## Ba2NiPtO6 (P-3m1)
r²SCAN+U results
frequency of the strongest Raman line: 497 cm⁻¹
scattering efficiency of the strongest Raman line above 50 cm⁻¹: 1931.2 10⁻⁹ per cm and steradian
scattering efficiency of all the Raman lines above 50 cm⁻¹, longitudinal ones aside: 4879.3 10⁻⁹ per cm and steradian
share of the strongest Raman line in the area of all above 50 cm⁻¹, longitudinal ones aside: 40 %
highest vibration at Γ, without the longitudinal shift: 635 cm⁻¹